DFT results

Compound & Symmetry & Method & Result \\
\hline
Ir2 Si2 Sm1 & P4/nmm & r²SCAN & unscreened Drude plasma energy 4.18 eV; lowest of the three principal unscreened plasma energies 2.38 eV; lowest volume plasmon energy E$_{p}$ 18.89 eV; localized surface plasmon resonance quality factor −ε$_{1}$/ε$_{2}$ at 633 nm 0.11; solar energy absorption of an opaque layer 45 %; T$_{lum}$ (film thickness 10 nm) 29 % \\
Ca2Au3Zn2 & C2/m & r²SCAN & unscreened Drude plasma energy 5.46 eV; lowest of the three principal unscreened plasma energies 4.58 eV; lowest volume plasmon energy E$_{p}$ 9.26 eV; localized surface plasmon resonance quality factor −ε$_{1}$/ε$_{2}$ at 633 nm 1.0; solar energy absorption of an opaque layer 28 %; T$_{lum}$ (film thickness 10 nm) 33 % \\
NbIrAl2 & P4/mmm & r²SCAN & unscreened Drude plasma energy 5.04 eV; lowest of the three principal unscreened plasma energies 4.99 eV; lowest volume plasmon energy E$_{p}$ 20.62 eV; solar energy absorption of an opaque layer 43 %; T$_{lum}$ (film thickness 10 nm) 24 %; energy width ΔE of the hyperbolic window 0.00 eV \\
Rh1 Sc2 Zn16 & R3m & r²SCAN & unscreened Drude plasma energy 3.27 eV; lowest of the three principal unscreened plasma energies 3.01 eV; lowest volume plasmon energy E$_{p}$ 13.15 eV; localized surface plasmon resonance quality factor −ε$_{1}$/ε$_{2}$ at 633 nm 0.11; solar energy absorption of an opaque layer 36 %; T$_{lum}$ (film thickness 10 nm) 22 % \\